DFT results

When a neutral V_Zr center in Zr₂Te₃ in R3̄ (3a position, fractional coordinates 0, 0, 0, zirconium-rich environment) is calculated with r²SCAN+rVV10, the unrelaxed defect formation energy is 1.32 eV and the Δμ_tot is 0.0 Bohr magnetons. We ran r²SCAN with hybrid band edges on amorphous Si₀.₈Nb₀.₂O₁.₈N₀.₂ on a GaN substrate (remark: a learned potential made the glass) and found that its hole injection barrier is 1.197 eV. When orthorhombic La₂CoO₄ is calculated with r²SCAN+U, the EFG tensor eigenvalue Vzz for La is -15.1 ×10²¹ V/m², the (Vxx − Vyy)/Vzz at the La site is 0.29, the magnitude of the La quadrupole coupling constant is 75.2 MHz, the highest-frequency La NQR line is 16.0 MHz, the EFG tensor eigenvalue Vzz for Co is -10.5 ×10²¹ V/m² and the (Vxx − Vyy)/Vzz at the Co site is 0.21. We ran DFT (r2SCAN) on SnTaS₂ in P6₃/mmc and found that its EFG tensor eigenvalue Vzz for S is 1.98 ×10²¹ V/m², its (Vxx − Vyy)/Vzz at the S site is 0.00, its magnitude of the S quadrupole coupling constant is 3.32 MHz and its highest-frequency S NQR line is 1.66 MHz. We ran hybrid DFT (HSE06) on CaLa2O2 in I4/mmm and found that its theoretical band gap is 0.0 eV. When Sc₂Ti₂Cu₂O in I4/mmm is calculated with DFT (r2SCAN), the shear modulus G is 57 GPa and the modulus of elasticity in tension is 148 GPa. We ran hybrid DFT (HSE06) on CdAs2O6 in P-31m and found that its theoretical smallest valence-to-conduction band separation at the same k-point is 4.64 eV and its theoretical Eg (with SOC) is 4.19 eV. We ran DFT (r2SCAN) on LiZrRhGe in F4̄3m and found that its volume per atom is 15 Å3/atom. We ran hybrid DFT (HSE06) on the ordered Mg₀.₂Cd₀.₈S(132) surface in I4̄ (outermost layer MgCd₄S₅, subsurface MgCd₄S₅, from the bulk band edges) and found that its surface electron affinity χ is 4.1 eV. We ran r²SCAN+U on Mg3MnO4 in Cmmm and found that its ρ_calc is 4.08 g/cm3 and its formation energy with respect to competing phases is 21 meV/atom. When the Cu₂MnAl Heusler alloy(111) surface (outermost layer a half-occupied layer of Mn, subsurface Cu) is calculated with DFT (r2SCAN), the outward relaxation of surface Mn atoms relative to the slab center is -0.12 angstrom. When K2RaU2O7 in I4/mmm is calculated with r²SCAN+U shifted to the HSE06 gap, the n(E ⊥ c) at 589 nm is 1.93 and the refractive index n in the crystallographic c direction at λ = 589 nm is 1.98. When a Sr_Ba center in barium azide (BaN₆) in P2₁/m (substitution level 1/4) is calculated with DFT (PBEsol), the substitution energy E_sub is 0.2 eV. We ran DFT (r2SCAN) on TaMoO in Cmc2₁ and found that its ρ_calc is 11.62 g/cm3, its formation energy with respect to competing phases is 134 meV/atom, its atomisation energy per atom is 6.89 eV/atom and its DOS at EF is 0.45 per eV per atom. When amorphous La47Hf30Al23 oxide is calculated with r²SCAN with HSE06's shift (remark: a learned potential made the glass), the theoretical Tauc gap is 5.560 eV and the optical constant n at 633 nm is 1.990. We ran PET-OMAD-S+D3(BJ) (machine-learned potential) on AsNS₂Cl₆ in Immm and found that its formation energy is -0.3 eV/atom. We ran DFT (r2SCAN) on CaNi4SbP2 in P4/mmm and found that its bulk modulus K is 122 GPa. We ran DFT (r2SCAN) on La₈FeCu₂ in C2/m and found that its net magnetic moment μ is 0.0 μ_B/atom. When Mn(NH₃)₂Br₂ in C2/m is calculated with r²SCAN+U+rVV10 shifted to the HSE06 gap, the n(589 nm) at 9° from the a axis is 1.72, the refractive index at 589 nm for light polarized along b is 1.81 and the RI at 589 nm (close to the ab-plane normal) is 1.82. When Ho₁₀In₃Bi₃ in P6̄2m is calculated with r²SCAN+rVV10 (remark: 4f moments left out; the magnetic order is undecided), the net magnetic moment μ is 0.1 μ_B/atom. When a neutral Sc-on-Pt antisite in Sc5PtPd2 in Fmmm (32-atom cell) is calculated with SOGGA11, the N(E) within ~0.4 eV of EF is 1.111 states/eV per atom. When DyCoGa₅ in P4/mmm is calculated with DFT (r2SCAN), the formation energy is -0.5 eV/atom. We ran r²SCAN+U on Sr10Co2Fe3Mo5O30 in P-1 and found that its electron effective mass for density of states calculations is 4.4 m_0, its NC (300 K) is 2.3e+20 cm^-3, its energy offset of the next same-spin conduction band is 0.00 eV, its density-of-states mass md* for holes is 15 m_0, its effective DOS Nv (T = 300 K) is 1.5e+21 cm^-3 and its separation of the two highest valence bands in the VBM spin channel is 0.01 eV. We ran DFT (r2SCAN) on Y₅Ge₄ in R3 and found that its ρ_calc is 5.36 g/cm3, its formation energy with respect to competing phases is 94 meV/atom, its atomisation energy per atom is 4.92 eV/atom and its DOS at EF is 0.35 per eV per atom. When MgMnIn₄S₈ in R3m is calculated with DFT (r2SCAN), the one-dimensional r.m.s. amplitude of vibration of magnesium atoms at 0 K is 0.058 angstrom, the one-dimensional r.m.s. amplitude of vibration of manganese atoms at 0 K is 0.052 angstrom, the one-dimensional r.m.s. amplitude of vibration of indium atoms at 0 K is 0.041 angstrom and the one-dimensional r.m.s. amplitude of vibration of sulfur atoms at 0 K is 0.052 angstrom. When GdTe2 in P4/nmm is calculated with r²SCAN+rVV10, the ρ_calc is 7.80 g/cm3. When ZnCoS₂ in Pmc2₁ is calculated with r²SCAN+rVV10 (remark: without scattering by spins), the κ_lat along the a axis at 300 K from the phonon Boltzmann equation in r2SCAN is 35.38 W m-1 K-1, the lattice thermal cond. κ_latt ∥ b (T = 300 K, r2SCAN, Boltzmann eq.) is 32.31 W m-1 K-1, the c-axis lattice thermal conductivity at 300 K from the Boltzmann transport equation with r2SCAN is 31.60 W m-1 K-1, the average LTC at 300 K excluding isotope scattering, from r2SCAN Boltzmann transport calculations is 35.35 W m-1 K-1 and the phonon thermal conductivity κph in the direction where it is highest, from the Boltzmann equation with r2SCAN at 300 K is 35.38 W m-1 K-1. When NbVO4 in Cmm2 is calculated with r²SCAN+U, the bulk modulus K is 203 GPa. We ran HSE06 with spin–orbit coupling on p-type conduction in cubic zinc peroxide and found that its (PF/τ)_max (300 K) is 17 ×10¹⁰ W/(m K² s), its (PF/τ)_max (600 K) is 50 ×10¹⁰ W/(m K² s) and its (PF/τ)_max (900 K) is 87 ×10¹⁰ W/(m K² s). When a neutral V_Ir center (6-fold site) in Ir₃Ni₅Si₈ in Cm (periodic cell with 32 atoms) is calculated with DFT (LDA), the N(E) within ~0.4 eV of EF is 0.255 states/eV per atom. We ran TM on a slab cut parallel to the (112̄0) plane of La₂PdCuO₆ (≈8-Å-thick layer) and found that its net magnetic moment μ is 0.0 μ_B/atom. We ran DFT (PBEsol) on SrCd₅ in P6/mmm (remark: without LO-TO splitting) and found that its top zone-centre optical mode is 135 1/cm.